Simulation summary

Q: What does r2SCAN give for Sr₃Ag₇Al₂ (R-3m)?
A: The average Sr Bader charge is 1.32 e, the average Ag Bader charge is -0.82 e and the average Al Bader charge is 0.90 e.

Q: What does r2SCAN give for PdRhO2 (R-3m)?
A: The EFG tensor eigenvalue V_zz for Rh is 1.89 ×10²¹ V/m², the quadrupole asymmetry parameter for rhodium is 0.00, the EFG tensor eigenvalue V_zz for O is 2.20 ×10²¹ V/m², the quadrupole asymmetry parameter for oxygen is 0.00, the magnitude of the O quadrupole coupling constant is 1.36 MHz and the max. NQR freq. (O) is 0.409 MHz.

Q: What does AMSET without the carriers' screening of phonons (r2SCAN's bands fitted to HSE06's, with spin-orbit coupling) give for trimagnesium dibismuthide (Mg₃Bi₂) (I-42d) (temperature: 600, bands: hse06, carriers: holes, doping: 19)?
A: The p-type Seebeck coefficient S (10¹⁹ cm⁻³, 600 K, AMSET) is 337 μV K⁻¹, the peak thermoelectric power factor (PF) for holes calculated with AMSET at 600 K is 15.7 μW/(cm K²), the p-type PF_max (AMSET, best axis, 600 K) is 16.4 μW/(cm K²), the ratio of the maximum p-type power factor along the best axis to the worst-axis power factor at the same carrier concentration (AMSET, 600 K) is 1.1 and the peak p-type ZT at 600 K with an assumed lattice thermal conductivity is 0.59.

Task: estimate the r2SCAN result for MgBeC (P4/nmm).
Answer: enthalpy of formation 0.04 eV per atom

Q: What does r2SCAN give for LaAg₅Al₇ (Imm2)?
A: The EFG tensor eigenvalue V_zz for La is -1.92 ×10²¹ V/m², the quadrupole asymmetry parameter for lanthanum is 0.19, the magnitude of the La quadrupole coupling constant is 9.56 MHz and the max. NQR freq. (La) is 2.04 MHz.

Task: estimate the r2SCAN result for D03 Ta₃W.
Answer: Ta phonon band center 133 cm^-1 and W phonon band center 130 cm^-1

Task: estimate the HSE06 result for Bi₆ZrO₁₂ (R-3).
Answer: magnitude of the largest O magnetic moment within atomic spheres 0.17 μ_B

Q: What does r2SCAN give for Ba₂Ru₃O₁₀ (C2/m)?
A: The electron effective mass along the b axis is 2.0 m₀, the m_e* at 12° from c is 6.8 m₀ and the electron effective mass at 12° from the normal to the bc plane is 18 m₀.

Q: What does r2SCAN+U give for elpasolite-type K₂LiFeF₆?
A: The Pugh's ductility index (B/G) is 1.80, the longitudinal sound velocity is 5.36 km/s, the speed of sound (transverse waves) is 3.03 km/s, the mean sound speed is 3.37 km/s, the Debye temperature is 429 K and the κ_min is 1.2 W/mK.

Task: estimate the r2SCAN+rVV10 result for CsVOBr₃Cl (P1) (remark: doubtful: two programs disagree under rVV10).
Answer: cell length a 4.904 Å and cell length c 7.446 Å

Q: What does PBEsol give for Mg3In2O6 (R3m)?
A: The shear modulus (VRH average) is 47.11 GPa, the aggregate Young's modulus Y (VRH) is 126.0 GPa, the stiffness matrix element C11 is 207.8 GPa, the stiffness matrix element C12 is 130.4 GPa and the stiffness matrix element C13 is 78.74 GPa.

Q: What does r2SCAN give for Zr4GeP (P4/mcc)?
A: The EFG tensor eigenvalue V_zz for Zr is 1.36 ×10²¹ V/m², the quadrupole asymmetry parameter for zirconium is 0.97, the magnitude of the Zr quadrupole coupling constant is 5.80 MHz, the max. NQR freq. (Zr) is 1.54 MHz, the EFG tensor eigenvalue V_zz for Ge is 13.2 ×10²¹ V/m² and the quadrupole asymmetry parameter for germanium is 0.00.